Simulation summary

IrPt in P4/mmm; PET-OMAD-S (machine-learned potential); unit cell volume (Z = 1): 29.06 Å³